| compound | symmetry | system | functional | remark | result |
|---|---|---|---|---|---|
| antifluorite K2Te | - | - | GGA-PBEsol | - | Poisson's ratio (Hill average) 0.292; longitudinal speed of sound in a polycrystal 3.022 km/s; transverse speed of sound in a polycrystal 1.639 km/s; elastic Debye temperature 154.3 K |
| ZnSnN2 | R3m | neutral N vacancy (next to 1 Sn and 3 Zn), 28-atom cell, from the pure elements | PET-OMat-S (machine-learned potential) | - | formation energy -0.3 eV |
| SrCeN2 | R3m | - | r²SCAN | the magnetic order is undecided | largest atomic moment 0.31 μB; magnetisation 0.01 T; size of the spin polarisation at Fermi level 73 %; lead of parallel spins over the best other order -1 meV per magnetic atom |
| LiAgNb2O6 | #148 | - | r²SCAN+rVV10 | - | magnetic moment 0.0 μB per atom |